Computed values

compound & method & E$_{b}$ [eV] & log₁₀(ΔV$_{th}$/mV) & log10 of the gate leakage current density in A/cm² & decimal logarithm of the random telegraph signal noise in µV \\
\hline
gate stack of 3.2 nm HfO$_{2}$ on 1.6 nm SiO$_{2}$ with isolated Zr dopants in the HfO$_{2}$ & VASP (HSE06 single points, Freysoldt) & 0.000 & -0.557 & -4.99 & 2.29 \\